First-principles data

Ir<sub>2</sub>Ta<sub>2</sub>Ca in I4/mmm, tetragonal; r2SCAN; formation energy: -0.61 eV per atom
Sn<sub>3</sub>Cd<sub>3</sub>S<sub>2</sub>Se<sub>4</sub> in P-3m1, trigonal; PBEsol; formation energy: -0.47 eV per atom
SnIn<sub>2</sub>S in I-42d, tetragonal; r²SCAN+rVV10; formation energy: -0.32 eV per atom
FeMg<sub>3</sub>Si<sub>2</sub>O<sub>8</sub> in P2<sub>1</sub>/c, monoclinic; r²SCAN+U; formation energy: -2.92 eV per atom